According to LDA, Sn3La (space group Cmcm) has a unit-cell volume of 441.1 Å³ and a number of atoms in the cell of 16.
At the r2SCAN+rVV10 level, InAlAs2 (space group Pmc21) shows a volume of the unit cell (8 atoms) of 201.8 Å³.
According to PBE, antifluorite PbMg2 has a unit cell volume of 335.4 Å³ and a number of atoms in the cell of 12.
At the r²SCAN level, Ba3ZnO (space group Pnma) shows a unit cell volume (Z = 4) of 642.8 Å³.
At the r2SCAN+rVV10 level, SnLa2Te (space group C2/c) shows a volume of the conventional unit cell (32 atoms) of 1116 Å³.
According to LDA, CdGaInO4 (space group Cm) has a volume of the conventional unit cell of 175.7 Å³ and a number of atoms in the cell of 14.
At the r²SCAN level, TiV2Pd8 (space group C2/m) shows a unit cell volume (22 atoms) of 323.6 Å³.
At the PBEsol level, CoRbF3 (space group Pm-3m) shows a conventional cell volume (Z = 1) of 67.75 Å³.
At the r²SCAN level, MoZr5 (space group P4/mmm) shows a conventional cell volume (Z = 1) of 130.7 Å³.
At the PBEsol level, SnPbSr2O6 (space group Fm-3m) shows a conventional cell volume (40 atoms) of 566.7 Å³ and a volume per atom of 14.17 Å³.
At the MS0 level, SnTe (space group R3m) shows a unit cell volume (hexagonal axes, Z = 3) of 189.1 Å³ and a volume per atom of 31.52 Å³.
At the HSE06+D3 level, InHg2CuSe4 (space group I-42m) shows a cell volume (16 atoms) of 413.8 Å³.
According to PBE, PbPtBa2 (space group Cmcm) has a unit cell volume of 570.2 Å³ and a number of formula units Z of 4.
At the r2SCAN-L level, Ga3Cu12Ni (space group Im-3m) shows a unit-cell volume of 387.5 Å³, a number of atoms in the cell of 32 and a volume per atom of 12.11 Å³.
According to r²SCAN, Magnéli phase V6O11 has a unit cell volume of 339.0 Å³ and a number of atoms in the cell of 34.
At the PBE level, LiNbO3 (space group C2/m) shows a volume of the unit cell of 253.4 Å³, a number of formula units Z of 4 and a volume per atom of 12.67 Å³.
At the r²SCAN level, MgAl2O4 (space group Cmcm) shows a cell volume V of 237.6 Å³, a number of formula units Z of 4 and a volume per atom of 8.487 Å³.
According to r²SCAN, IrSr (space group Cmcm) has a unit cell volume (8 atoms) of 223.4 Å³.
According to PET-OMat-S (machine-learned potential), ZnRu2W (space group Fm-3m) has a volume of the conventional unit cell of 229.7 Å³ and a number of formula units Z of 4.
According to SevenNet-l3i5 (machine-learned potential), fluorite-type PtAl2 (space group Fm-3m) has a unit cell volume of 210.2 Å³, a number of atoms in the cell of 12 and a volume per atom of 17.52 Å³.
At the HSE06 level, SrLi2SiO4 (space group P3_121) shows a unit-cell volume (Z = 3) of 271.0 Å³.
According to PBE, Ni17Sc2C3 (space group R-3m) has a unit cell volume (hexagonal axes) of 749.1 Å³ and a number of formula units Z of 3.
At the r2SCAN+U level, FeGa7(BAs4O16)(AsO4)5 (space group P1) shows a unit cell volume (Z = 1) of 726.3 Å³.
At the rev-vdW-DF2 level, AuCN (space group P6mm) shows a unit cell volume of 50.94 Å³, a number of atoms in the cell of 3 and a volume per atom of 16.98 Å³.